DFT results

hybrid DFT (HSE06) predicts that Yb3Li4Ge2N6 (space group C2/m) has a calculated smallest direct gap of 1.65 eV, a calculated Eg^SOC of 1.14 eV and a calculated minimum vertical band gap in the presence of SOC of 1.14 eV.